DFT results

HSE06 with spin-orbit coupling where it matters run on cubic ZnO2 finished: CBM effective mass = 1.78 m_e